compound	symmetry	system	method	remark	result
Cd6MgSe3Te4	R3m	-	SevenNet-l3i5+D3(BJ) (machine-learned potential)	-	B_0 41 GPa
C6H12Cl2GeSe2	Cmc2_1	-	r2SCAN+rVV10	-	hole mass along the a-axis 0.19 m_e; hole effective mass along [001] 16 m_e
Fd-3m La2Hf2O7(110) on F-43m AlP(110)	-	-	r2SCAN+rVV10 with HSE06 band edges	-	valence-band offset (La2Hf2O7 minus AlP) -2.21 eV; conduction-band offset (La2Hf2O7 minus AlP) 1.43 eV
Cu4GeP10	R3m	-	r²SCAN	-	ratio of bulk modulus to shear modulus 1.02; P-wave velocity V_P 5.78 km s⁻¹; speed of sound (transverse waves) 3.77 km s⁻¹; Debye-averaged speed of sound 4.13 km s⁻¹; θ_D 469 K; minimum lattice thermal conductivity 1.1 W/m·K
LiAlTe2	I-42d	Li vacancy, in the growth that favours it most	r2SCAN+rVV10 with HSE06 band edges	further charges may be stable	ΔE_f(q = +2) with the Fermi energy at the VBM 1.57 eV; ΔE_f(q = +1) with the Fermi energy at the VBM 1.17 eV; ΔE_f(q = 0) with the Fermi energy at the VBM 0.83 eV; ΔE_f(q = -1) with the Fermi energy at the VBM 1.48 eV
MgCdS2	Amm2	-	PET-MAD-S 1.6 (machine-learned potential)	-	average volume per atom 25 Å³ per atom
HfZr5Zn6	Cmmm	-	r²SCAN	-	elastic tensor component C44 79.7 GPa; elastic tensor component C55 79.4 GPa; elastic tensor component C66 29.2 GPa
Na3OCl	Pm-3m	-	AFQMC on cohesion (with the RPA's size correction)	-	cohesive energy from auxiliary-field quantum Monte Carlo 3.174 eV atom⁻¹; fraction of the cohesive energy due to electron correlation 36 %
CaMg2Rh2	P4/mbm	-	r²SCAN	-	d_NN(Mg–Rh) 2.69 Å; d_NN(Ca–Mg) 2.99 Å
Pt(111) (Fm-3m) on an Y2SiO5(11-1) (C2/c) substrate	-	-	r2SCAN+rVV10	-	shortest interatomic distance across the interface 2.05 Å; interface dipole potential step ΔV 1.70 eV
NaCrSi2O6	C2/c	-	PBE+U	-	net spin moment 0.3 Bohr magnetons per atom
SrCr3Ga5	P4/nmm	-	r²SCAN	-	average volume per atom 18 Å³ per atom
K3Ce2NpSe6	C2/m	-	r2SCAN+rVV10	-	conduction-band density-of-states effective mass 2.9 m_e; N_C (300 K) 1.2e+20 cm^-3; CB1–CB2 separation within the CBM spin channel 0.00 eV; ΔE from CBM to opposite-spin CBM 0.28 eV; hole density-of-states effective mass 17 m_e; effective density of states in the valence band at room temperature 1.8e+21 cm^-3
AsSb2Te4	R-3m	-	r2SCAN+rVV10	-	D(E) averaged from about 0.2 eV below to about 0.2 eV above E_F 0.503 states/eV per atom
Rb2AgMnBr5	Cmc21	-	r2SCAN+U+rVV10	-	average volume per atom 31 Å³ per atom
Y2PdGe2	P4/mbm	(100) surface, 13.5 Å thick layer	BLYP	doubtful: it includes the strain energy of another functional's geometry	surface formation energy 0.7 J m-2
Sc2Cd2O	Fd-3m	(211) surface	r2SCAN+rVV10	-	surface formation energy 1.2 J m-2
C22H30CoN12O8	P-1	-	r2SCAN+rVV10	-	effective hole mass 2° away from the [1−10] direction 23 m_e
Mg2SiO4	Fd-3m	holes	HSE06 + SOC	-	largest ratio of power factor to scattering time at room temperature 41 ×10¹⁰ W/(m K² s); largest ratio of power factor to scattering time at 600 K 53 ×10¹⁰ W/(m K² s); largest ratio of power factor to scattering time at 900 K 57 ×10¹⁰ W/(m K² s)
Ta2Nb2VC5	R3m	+0.75% biaxial strain parallel to (0001)	r²SCAN	-	lattice parameter a 3.156 Å; lattice parameter c 37.85 Å; crystal density 10.05 g/cm3; mean distance to the closest neighbouring atom 2.199 Å; shortest Nb–neighbor distance in the first coordination shell 2.209 Å; maximum distance from Nb to its first-shell neighbors 2.264 Å
Ca2MgZn3	R-3m	-	r²SCAN	-	D(E) averaged from about 0.2 eV below to about 0.2 eV above E_F 0.548 states/eV per atom; intraband plasma frequency ω_p (isotropic average) 5.574 eV; basal-plane Drude plasma energy ħω_p 5.707 eV; unscreened plasma frequency along c 5.299 eV; ρ × λ (directional average) 11.58 10⁻¹⁶ Ω m²; ρλ figure of merit for basal-plane transport 11.48 10⁻¹⁶ Ω m²
a-O60Al40	-	substitutional S impurity at the O site	HSE	this method missed its lab check; a learned potential made the glass; often inside a band	spread (1σ) across sites of the vertical defect level above E_v for charge +1 to +2 0.14 eV; spread (1σ) across sites of the vertical defect level above E_v for charge 0 to +1 0.30 eV
AgPbScF6	P-31c	-	r²SCAN	-	Ag 4d orbital occupancy per atom 10; barycentre of the filled part of the Ag 4d band referenced to the valence band edge E_v -0.63 eV; Pb 6s orbital occupancy per atom 1.9; barycentre of the filled part of the Pb 6s band referenced to the valence band edge E_v -5.29 eV; Pb 6p orbital occupancy per atom 0.6; barycentre of the filled part of the Pb 6p band referenced to the valence band edge E_v -4.52 eV
CaSnN2	I-42d	-	SOGGA	-	average volume per atom 15 Å³ per atom